Calculated properties

r²SCAN predicts that tetragonal SnSi2CGe2 (space group I-4m2) has a volume of the conventional unit cell of 228.9 Å³ and a number of atoms in the cell of 12. GFN1-xTB (tight binding) predicts that orthorhombic ordered Ga0.5Al0.5As0.25P0.75 (space group Fmm2) has a volume of the conventional unit cell (32 atoms) of 704.5 Å³. r²SCAN gives monoclinic ordered In0.8Ga0.2As0.4Sb0.6 (space group Cm) a volume of the conventional unit cell of 626.8 Å³ and a number of atoms in the cell of 20. rVV10 predicts that TaMoS3Te (space group P3m1) has a volume of the conventional unit cell of 126.1 Å³, a number of atoms in the cell of 6 and a volume per atom of 21.02 Å³. r2SCAN+rVV10 gives monoclinic Tl3Hg3ScO3 (space group C2/m) a volume of the conventional unit cell (Z = 4) of 833.2 Å³ and a volume per atom of 20.83 Å³. r2SCAN+rVV10 predicts that orthorhombic Sc3GeTe2 (space group Immm) has a volume of the conventional unit cell (12 atoms) of 285.4 Å³ and a volume per atom of 23.78 Å³. PET-OMAD-S+D3(BJ) (machine-learned potential) predicts that monoclinic MgCdZn2Te4 (space group Pm) has a volume of the conventional unit cell of 237.2 Å³ and a number of formula units Z of 1. PBEsol predicts that Sn4Ge2Se3Te3 (space group P2/m) has a volume of the conventional unit cell of 322.2 Å³, a number of atoms in the cell of 12 and a volume per atom of 26.85 Å³. PET-OMat-S (machine-learned potential) predicts that orthorhombic ordered Nb0.5Ta0.5O2 (space group Cmmm) has a volume of the conventional unit cell of 146.0 Å³ and a number of atoms in the cell of 12. PET-OMat-S (machine-learned potential) predicts that rhombohedral Mo2Ru5 (space group R-3m) has a volume of the conventional unit cell (hexagonal axes, Z = 3) of 302.3 Å³. LDA predicts that trigonal NaAlSe2 (space group P-3m1) has a volume of the conventional unit cell (Z = 1) of 80.52 Å³. PBE predicts that rhombohedral Zr2CoAl3 (space group R-3m) has a volume of the conventional unit cell (hexagonal axes) of 299.0 Å³, a number of formula units Z of 3 and a volume per atom of 16.61 Å³.